Formula & Space group & Theory & Remark & Result \\
\hline
In$_{3}$Au$_{5}$Ba$_{2}$ & Ibam, no. 72 & r2SCAN & - & mean Bader charge (Ba) 1.37 e; mean Bader charge (Au) -0.83 e; mean Bader charge (In) 0.47 e \\
MoSeTe on HfS2 & - & HSE06 with r2SCAN's spin-orbit shift & unreliable, as it has next to no gap & theoretical lower sheet's gap 2.007 eV; theoretical upper sheet's gap 1.592 eV \\